First-principles data

[r²SCAN] LiNbO2 (R3m), at 600 K: median group velocity of heat-carrying phonons along the direction of lowest thermal conductivity = 4.1 km s⁻¹, τ_median of heat carriers along the axis of smallest κ = 3.6 ps
[r²SCAN+rVV10] In₃PS₃ (Pmn2₁), at 300 K: median group velocity of heat-carrying phonons along the direction of lowest thermal conductivity = 1.3 km s⁻¹, τ_median of heat carriers along the axis of smallest κ = 23 ps
[r²SCAN] NaScS₂ (R3̄m), at 600 K: median group velocity of heat-carrying phonons along the direction of lowest thermal conductivity = 2.0 km s⁻¹, τ_median of heat carriers along the axis of smallest κ = 2.6 ps
[r²SCAN] SrGe₃S₄ (Pm), at 600 K: median group velocity of heat-carrying phonons along the direction of lowest thermal conductivity = 1.5 km s⁻¹, τ_median of heat carriers along the axis of smallest κ = 3.7 ps